r2SCAN shifted to the HSE06 gap gives NiRuS4 (P21/c, No. 14) a zero-frequency electronic refractive index of 3.35, an ε∞ of 11.2, a refractive index at 589 nm of 3.99, a long-wavelength refractive-index anisotropy of 0.109, a Δn at 589 nm of 0.389 and a lowest photon energy with direct absorption coefficient α_dir ≥ 1 μm⁻¹ of 2.08 eV.
r2SCAN shifted to the HSE06 gap gives K5NbO5 (C2/c) a zero-frequency electronic refractive index of 1.73, an ε∞ of 3.00, a refractive index at 589 nm of 1.76, a long-wavelength refractive-index anisotropy of 0.036, a Δn at 589 nm of 0.045 and a Vd of 31.
r2SCAN shifted to the HSE06 gap predicts that Na4CuO3 (Cc, No. 9) has a zero-frequency electronic refractive index of 1.71, an ε∞ of 2.92, a refractive index at 589 nm of 1.77, a long-wavelength refractive-index anisotropy of 0.159, a Δn at 589 nm of 0.216 and a Vd of 12.
r2SCAN shifted to the HSE06 gap gives Y3Sb5O12 (I-43m, No. 217) a zero-frequency electronic refractive index of 2.11, an ε∞ of 4.47, a refractive index at 589 nm of 2.19, a Vd of 20, a lowest photon energy with direct absorption coefficient α_dir ≥ 1 μm⁻¹ of 4.26 eV and a theoretical E_onset − Eg of 0.02 eV.
r2SCAN+rVV10 shifted to the HSE06 gap gives Ba4SiP4 (P42/nmc) a zero-frequency electronic refractive index of 2.85, an ε∞ of 8.12, a refractive index at 589 nm of 3.15, a long-wavelength refractive-index anisotropy of 0.042, a Δn at 589 nm of 0.148 and a lowest photon energy with direct absorption coefficient α_dir ≥ 1 μm⁻¹ of 1.50 eV.
r2SCAN+U shifted to the HSE06 gap predicts that iron(III) metaphosphate (P-1, No. 2) has a zero-frequency electronic refractive index of 1.69, an ε∞ of 2.86, a refractive index at 589 nm of 1.72, a long-wavelength refractive-index anisotropy of 0.098, a Δn at 589 nm of 0.125 and a Vd of 25.
r2SCAN+rVV10 shifted to the HSE06 gap gives CsAgS (Cmcm, No. 63) a zero-frequency electronic refractive index of 2.08, an ε∞ of 4.32, a refractive index at 589 nm of 2.18, a long-wavelength refractive-index anisotropy of 0.214, a Δn at 589 nm of 0.257 and a Vd of 14.
r2SCAN shifted to the HSE06 gap gives PdPtS2 (Pmna) a zero-frequency electronic refractive index of 3.35, an ε∞ of 11.2, a refractive index at 589 nm of 4.07, a long-wavelength refractive-index anisotropy of 0.719, a Δn at 589 nm of 1.485 and a lowest photon energy with direct absorption coefficient α_dir ≥ 1 μm⁻¹ of 1.43 eV.
r2SCAN shifted to the HSE06 gap predicts that Ag5ZnF8 (I-4) has a zero-frequency electronic refractive index of 2.11, an ε∞ of 4.43, a refractive index at 589 nm of 3.34, a long-wavelength refractive-index anisotropy of 0.374, a Δn at 589 nm of 2.005 and a lowest photon energy with direct absorption coefficient α_dir ≥ 1 μm⁻¹ of 1.91 eV.
r2SCAN+rVV10 shifted to the HSE06 gap gives water (C2221, No. 20) a zero-frequency electronic refractive index of 1.40, an ε∞ of 1.97, a refractive index at 589 nm of 1.41, a long-wavelength refractive-index anisotropy of 0.039, a Δn at 589 nm of 0.041 and a Vd of 83. Measurements on H2O (ice Ih, P63/mmc) find a refractive index of 1.31 (273.15 K). Measurements on H2O (ice, P63/mmc) find an electronic permittivity of 1.72 (optical value). Measurements on H2O (ice, hexagonal, P63/mmc) find a size of the birefringence of 0.0014 (at 589 nm).
r2SCAN+rVV10 shifted to the HSE06 gap predicts that GaAlSb2 (I-42d, No. 122) has a zero-frequency electronic refractive index of 3.40, an ε∞ of 11.6, a refractive index at 589 nm of 4.33, a long-wavelength refractive-index anisotropy of 0.009, a Δn at 589 nm of 0.002 and a lowest photon energy with direct absorption coefficient α_dir ≥ 1 μm⁻¹ of 1.65 eV.
r2SCAN+rVV10 shifted to the HSE06 gap predicts that C6H14N8O10S (C2/c) has a zero-frequency electronic refractive index of 1.68, an ε∞ of 2.82, a refractive index at 589 nm of 1.71, a long-wavelength refractive-index anisotropy of 0.236, a Δn at 589 nm of 0.262 and a Vd of 33.
r2SCAN+rVV10 shifted to the HSE06 gap gives AlAsBr6 (C2/m, No. 12) a zero-frequency electronic refractive index of 2.01, an ε∞ of 4.05, a refractive index at 589 nm of 2.11, a long-wavelength refractive-index anisotropy of 0.121, a Δn at 589 nm of 0.170 and a Vd of 14.
r2SCAN shifted to the HSE06 gap predicts that Ba2Zn7F18 (P-1) has a zero-frequency electronic refractive index of 1.52, an ε∞ of 2.31, a refractive index at 589 nm of 1.53, a long-wavelength refractive-index anisotropy of 0.011, a Δn at 589 nm of 0.011 and a Vd of 92.
r2SCAN+rVV10 shifted to the HSE06 gap predicts that RbBeCl3 (C2/m, No. 12) has a zero-frequency electronic refractive index of 1.65, an ε∞ of 2.72, a refractive index at 589 nm of 1.66, a long-wavelength refractive-index anisotropy of 0.021, a Δn at 589 nm of 0.022 and a Vd of 56.
r2SCAN+U shifted to the HSE06 gap predicts that NaCeIn2I6 (R3, No. 146) has a zero-frequency electronic refractive index of 1.98, an ε∞ of 3.93, a refractive index at 589 nm of 2.06, a long-wavelength refractive-index anisotropy of 0.028, a Δn at 589 nm of 0.035 and a Vd of 19.
r2SCAN shifted to the HSE06 gap predicts that Cs3Rb2AtO6 (C2/m, No. 12) has a zero-frequency electronic refractive index of 1.81, an ε∞ of 3.29, a refractive index at 589 nm of 1.87, a long-wavelength refractive-index anisotropy of 0.031, a Δn at 589 nm of 0.043 and a lowest photon energy with direct absorption coefficient α_dir ≥ 1 μm⁻¹ of 3.00 eV.
r2SCAN+rVV10 shifted to the HSE06 gap gives Rb2PtHgH6 (P-3m1, No. 164) a zero-frequency electronic refractive index of 1.77, an ε∞ of 3.13, a refractive index at 589 nm of 1.83, a long-wavelength refractive-index anisotropy of 0.061, a Δn at 589 nm of 0.077 and a Vd of 18.
r2SCAN+rVV10 shifted to the HSE06 gap gives C20H14F4I2N4O2 (P-1, No. 2) a zero-frequency electronic refractive index of 1.79, an ε∞ of 3.20, a refractive index at 589 nm of 1.84, a long-wavelength refractive-index anisotropy of 0.304, a Δn at 589 nm of 0.338 and a Vd of 23.
r2SCAN+rVV10 shifted to the HSE06 gap gives K5OBr2Cl (Immm, No. 71) a zero-frequency electronic refractive index of 1.58, an ε∞ of 2.50, a refractive index at 589 nm of 1.61, a long-wavelength refractive-index anisotropy of 0.013, a Δn at 589 nm of 0.014 and a lowest photon energy with direct absorption coefficient α_dir ≥ 1 μm⁻¹ of 3.16 eV.
r2SCAN+rVV10 shifted to the HSE06 gap gives KAlPo2 (I4/mcm, No. 140) a zero-frequency electronic refractive index of 2.70, an ε∞ of 7.29, a refractive index at 589 nm of 3.05, a long-wavelength refractive-index anisotropy of 0.270, a Δn at 589 nm of 0.365 and a lowest photon energy with direct absorption coefficient α_dir ≥ 1 μm⁻¹ of 2.49 eV.
r2SCAN+rVV10 shifted to the HSE06 gap predicts that C4H7AsO2S2 (Fdd2, No. 43) has a zero-frequency electronic refractive index of 1.94, an ε∞ of 3.78, a refractive index at 589 nm of 2.00, a long-wavelength refractive-index anisotropy of 0.101, a Δn at 589 nm of 0.125 and a Vd of 25.
r2SCAN+rVV10 shifted to the HSE06 gap predicts that C26H31NO3 (P1, No. 1) has a zero-frequency electronic refractive index of 1.69, an ε∞ of 2.84, a refractive index at 589 nm of 1.71, a long-wavelength refractive-index anisotropy of 0.096, a Δn at 589 nm of 0.105 and a Vd of 36.
r2SCAN+rVV10 shifted to the HSE06 gap predicts that C26H20O4 (P-1, No. 2) has a zero-frequency electronic refractive index of 1.78, an ε∞ of 3.18, a refractive index at 589 nm of 1.83, a long-wavelength refractive-index anisotropy of 0.150, a Δn at 589 nm of 0.164 and a Vd of 24.
r2SCAN+rVV10 shifted to the HSE06 gap gives K2Zn3Cl8 (C2/m, No. 12) a zero-frequency electronic refractive index of 1.67, an ε∞ of 2.80, a refractive index at 589 nm of 1.69, a long-wavelength refractive-index anisotropy of 0.057, a Δn at 589 nm of 0.061 and a Vd of 44.
r2SCAN shifted to the HSE06 gap gives CsLiTiS3 (Cmcm) a zero-frequency electronic refractive index of 2.36, an ε∞ of 5.56, a refractive index at 589 nm of 2.64, a long-wavelength refractive-index anisotropy of 0.206, a Δn at 589 nm of 0.402 and a lowest photon energy with direct absorption coefficient α_dir ≥ 1 μm⁻¹ of 2.44 eV.
r2SCAN+rVV10 shifted to the HSE06 gap predicts that YbGeI4 (C2/m) has a zero-frequency electronic refractive index of 2.28, an ε∞ of 5.20, a refractive index at 589 nm of 2.50, a long-wavelength refractive-index anisotropy of 0.134, a Δn at 589 nm of 0.280 and a lowest photon energy with direct absorption coefficient α_dir ≥ 1 μm⁻¹ of 2.19 eV.
r2SCAN shifted to the HSE06 gap predicts that NaBaAgGeS4 (I-4, No. 82) has a zero-frequency electronic refractive index of 2.22, an ε∞ of 4.94, a refractive index at 589 nm of 2.33, a long-wavelength refractive-index anisotropy of 0.075, a Δn at 589 nm of 0.089 and a lowest photon energy with direct absorption coefficient α_dir ≥ 1 μm⁻¹ of 3.34 eV.
r2SCAN+rVV10 shifted to the HSE06 gap gives MnPS4 (P-1, No. 2) a zero-frequency electronic refractive index of 2.71, an ε∞ of 7.37, a refractive index at 589 nm of 3.04, a long-wavelength refractive-index anisotropy of 0.608, a Δn at 589 nm of 1.572 and a lowest photon energy with direct absorption coefficient α_dir ≥ 1 μm⁻¹ of 1.38 eV.
r2SCAN+rVV10 shifted to the HSE06 gap predicts that Cs2AgHoCl6 (Fm-3m, No. 225) (remark: 4f levels left out) has a zero-frequency electronic refractive index of 1.74, an ε∞ of 3.04, a refractive index at 589 nm of 1.77, a Vd of 42, a lowest photon energy with direct absorption coefficient α_dir ≥ 1 μm⁻¹ of 5.86 eV and a theoretical E_onset − Eg of 0.53 eV.
r2SCAN shifted to the HSE06 gap predicts that Ba2VO2F5 (P-1) has a zero-frequency electronic refractive index of 1.69, an ε∞ of 2.86, a refractive index at 589 nm of 1.72, a long-wavelength refractive-index anisotropy of 0.178, a Δn at 589 nm of 0.198 and a Vd of 39.
r2SCAN+rVV10 shifted to the HSE06 gap gives KCaGeCl5 (C2/c, No. 15) a zero-frequency electronic refractive index of 1.77, an ε∞ of 3.12, a refractive index at 589 nm of 1.81, a long-wavelength refractive-index anisotropy of 0.072, a Δn at 589 nm of 0.083 and a Vd of 25.